Calculated properties

Task: estimate the r2SCAN+rVV10 result for TlPdF3 (space group Pm-3m).
Answer: conventional cell volume (Z = 1) 76.73 Å³ and volume per atom 15.35 Å³